Within DFT-r2SCAN, Sr<sub>2</sub>Cu<sub>4</sub>GaSi<sub>3</sub> in P-4m2 is found to have a small-sphere absorption in water over the 400–700 nm range of 28 μm²/μm³ and a small-sphere absorption in water over the 700–1350 nm range of 5.6 μm²/μm³.
BaCaZnAs<sub>2</sub> in Cmc2<sub>1</sub> was studied in r2SCAN+rVV10, where its bulk modulus divided by modulus of rigidity equals 1.57, its longitudinal sound velocity equals 4.30 km/s, its shear-wave speed c<sub>s</sub> equals 2.53 km/s, its Debye sound velocity v<sub>D</sub> equals 2.80 km/s, its Debye temperature θ<sub>D</sub> equals 280 K and its minimum lattice thermal conductivity equals 0.59 W/(m·K).
BaSrAg<sub>2</sub>P<sub>2</sub> in P-3m1 was studied in r2SCAN+rVV10, where its maximum phonon frequency equals 288 cm-1, its highest Γ-point LO phonon wavenumber equals 271 cm-1, its mean phonon frequency equals 138 cm-1, its Debye temperature Θ<sub>D</sub> based on the mean phonon frequency ⟨ω⟩ equals 265 K, its largest gap in the vibrational density of states (VDOS) equals 10 cm-1 and its zero-point energy correction equals 25.7 meV atom⁻¹.
Within DFT-r2SCAN, Sc<sub>4</sub>SiC<sub>2</sub>Bi in P-6m2 is found to have an average volume per atom of 17.6 A^3/atom.
Within DFT-r2SCAN, NbRuRhIr in Pmmm is found to have a 4d-projected electron count per Nb site in the occupied bands of 4.1, a mean energy of the filled niobium 4d states measured from the Fermi level of -3.15 eV, a 4d-projected electron count per Ru site in the occupied bands of 7.2, a mean energy of the filled ruthenium 4d states measured from the Fermi level of -2.62 eV, a 4d-projected electron count per Rh site in the occupied bands of 8.2 and a mean energy of the filled rhodium 4d states measured from the Fermi level of -3.06 eV.
Within DFT-r2SCAN, CoPt in Cm is found to have a worst-axis resistivity scaling figure of merit ρ<sub>0</sub> × λ of 13.7 ×10⁻¹⁶ Ω m² and a transport spin polarisation of 53 %.
The (001) surface of Rb2Gd4Cu4S9 in C2/m (ending in RbCuS over S, from the bulk band edges) was studied in DFT-HSE06, where its surface electron affinity (EA) equals 2.88 eV.
NiAuF<sub>6</sub> in C2/c was studied in DFT-HSE06, where its calculated bandgap equals 2.01 eV.
Within r2SCAN+rVV10, DyPo in Fm-3m is found to have an elastic constant C<sub>11</sub> of 161 GPa, an elastic constant C<sub>12</sub> of 13.9 GPa and an elastic constant C<sub>44</sub> of 1.3 GPa.
Within r2SCAN+rVV10 with HSE06 band edges, a selenium vacancy defect in AgAlTeSe in I2<sub>1</sub>2<sub>1</sub>2<sub>1</sub> (growth conditions most conducive to defect formation) is found to have a formation energy E<sub>f</sub> of the defect with charge +2 for a Fermi level at the top of the valence band of 0.83 eV, a formation energy E<sub>f</sub> of the defect with charge +1 for a Fermi level at the top of the valence band of 2.24 eV, a formation energy E<sub>f</sub> of the defect with charge 0 for a Fermi level at the top of the valence band of 1.84 eV, a formation energy E<sub>f</sub> of the defect with charge -1 for a Fermi level at the top of the valence band of 3.50 eV and a formation energy E<sub>f</sub> of the defect with charge -2 for a Fermi level at the top of the valence band of 5.63 eV.
Within DFT-HSE06, Bi2Ge3Te6 in R-3m is found to have a calculated bandgap of 0.94 eV. In experiments on it, the band gap is 0.24 eV (0 K).
Within DFT-r2SCAN, Sc<sub>5</sub>Ge<sub>3</sub> in P6<sub>3</sub>/mcm is found to have a 3d-projected electron count per Sc site in the occupied bands of 1.8, a mean energy of the filled scandium 3d states measured from the Fermi level of -1.70 eV, a 4s-projected electron count per Ge site in the occupied bands of 1.4, a mean energy of the filled germanium 4s states measured from the Fermi level of -8.69 eV, a 4p-projected electron count per Ge site in the occupied bands of 3.4 and a mean energy of the filled germanium 4p states measured from the Fermi level of -2.50 eV.
PdH on AlGaN2(000-1) was studied in r2SCAN with HSE06 band edges (remark: this method failed its lab check), where its Φ<sub>Bn</sub> equals 1.40 eV and its Φ<sub>Bp</sub> equals 2.78 eV.
Within r2SCAN+rVV10, the LaAlO<sub>3</sub> (0001) (R-3c)/WS<sub>2</sub> (0001) (P6<sub>3</sub>/mmc) interface is found to have a work of separation of 0.36 J m-2, a shortest interfacial contact distance of 2.93 Å and an interface dipole of -0.11 eV.
Within DFT-PBEsol, ZrPtPdZn in I-4m2 is found to have a ΔE<sub>f</sub> of -0.80 eV atom⁻¹.
Within HSE06 + spin-orbit coupling, Ag<sub>2</sub>As<sub>3</sub> in C2/m is found to have a ratio of electrical conductivity to relaxation time along the highest-conductivity axis at 600 K without doping of 0.017 ×10¹⁸ per Ω m s, a ratio of electrical conductivity to relaxation time along the highest-conductivity axis at 900 K without doping of 0.35 ×10¹⁸ per Ω m s, an undoped electrical conductivity normalised by relaxation time τ (second principal axis, 600 K) of 0.0097 ×10¹⁸ per Ω m s, an undoped electrical conductivity normalised by relaxation time τ (second principal axis, 900 K) of 0.18 ×10¹⁸ per Ω m s, an electrical conductivity divided by relaxation time (undoped, third-best conducting axis, 600 K) of 0.0044 ×10¹⁸ per Ω m s and an electrical conductivity divided by relaxation time (undoped, third-best conducting axis, 900 K) of 0.097 ×10¹⁸ per Ω m s.